compound  space group  functional  volume of the conventional unit cell [Å³]  number of atoms in the cell  volume per atom [Å³]
CuMoV<sub>2</sub>  #123  MACE-MPA-0 (machine-learned potential)  53.81  4  13.45